Within r2SCAN+rVV10, Fr2SiSe4 [C2/m] is found to have an energy above hull of 0.0 meV/atom, a density of 5.17 g/cm³ and a formation energy with spin-orbit coupling of -1.009 eV/atom.